DFT results

[r2SCAN] NpGa2 (I41/amd): magnetic moment = 0.00 μB/formula unit
[r2SCAN] NaBe2F5 (C2/c): magnetic moment = 0.00 μB/formula unit
[PBE] Ag3TeI (Pmm2): magnetic moment = 0.00 μB/formula unit
[r2SCAN] Au2Be2Si (I4/mmm): magnetic moment = 0.00 μB/formula unit